Computed values

rhombohedral ZnTiF₆·6H₂O (R3̄)
functional: r2SCAN+rVV10
remark: without LO-TO splitting
ω_max(Γ): 3651 cm-1

monoclinic Sc₆As₂S (C2/m)
functional: r2SCAN meta-GGA
remark: metallic, and in good metals electrons carry most of the heat
bulk modulus divided by modulus of rigidity: 1.59
vl: 6.09 km/s
shear wave velocity: 3.56 km/s
average sound speed v_avg: 3.95 km/s
Debye temperature θD: 431 K
κ_min: 0.99 W/(m·K)

monoclinic MgBi₂O₄ (C2/m), p-type transport
functional: r2SCAN + SOC
thermopower S with 1e+18 carriers/cm³ at 600 K: 740 uV/K
thermopower S with 1e+19 carriers/cm³ at 600 K: 542 uV/K
thermopower S with 1e+20 carriers/cm³ at 600 K: 346 uV/K
thermopower S with 1e+21 carriers/cm³ at 600 K: 171 uV/K

trigonal SnSrF₆ (P312), neutral Li at an interstitial site (Liᵢ), supercell size: 24 atoms
functional: HSE06 hybrid DFT
theoretical width of the largest electronic gap close to EF: 7.165 eV
theoretical HOMO-LUMO gap: 0.000 eV

hexagonal Nb₃FeS₆ (P6₃22), (101̄0) facet, top layer FeNb₂S₄, then Nb₂S₄
functional: r2SCAN meta-GGA
sphere-integrated magnetisation of the outermost iron atoms: 3.09 Bohr magnetons

tetragonal Sn₂InPd₇ (I4/mmm)
functional: r2SCAN meta-GGA
avg. Im ε_inter for λ from 800 to 2500 nm: 30

rhombohedral TaTl₆Cl₁₂ (R3̄)
functional: r2SCAN+rVV10
current spin polarization: -56 %

rhombohedral ScMg₃Cs₂F₁₂ (R3̄m)
functional: r2SCAN meta-GGA
average net Bader charge per Cs atom: 0.95 e
average net Bader charge per Mg atom: 1.79 e
average net Bader charge per Sc atom: 2.25 e
average net Bader charge per F atom: -0.79 e

tetragonal Ga₂VTi₂ (P4/mbm)
functional: r2SCAN meta-GGA
remark: metallic, and in good metals electrons carry most of the heat
bulk modulus divided by modulus of rigidity: 1.38
vl: 6.46 km/s
shear wave velocity: 3.92 km/s
average sound speed v_avg: 4.33 km/s
Debye temperature θD: 513 K
κ_min: 1.3 W/(m·K)

orthorhombic Cu₂ScSi (Cmcm), (001) facet, 12.6 Å slab
functional: WC
D(E) averaged from about 0.2 eV below to about 0.2 eV above EF: 0.322 states/eV per atom

triclinic C₂H₇N₃O₂ (P1̄), biaxially strained by -2.4% in the (010) plane
functional: r2SCAN+D3(BJ)
theoretical bandgap: 3.93 eV

orthorhombic Mg₄La (Immm)
functional: r2SCAN meta-GGA
ωp: 4.20 eV
vF,rms: 5.32 ×10⁵ m/s
ρλ: 15.6 ×10⁻¹⁶ Ω m²
minimum plasma energy ħω_p: 3.42 eV
plasma frequency along the direction where it is highest: 5.42 eV
resistivity × MFP along the best axis: 9.82 ×10⁻¹⁶ Ω m²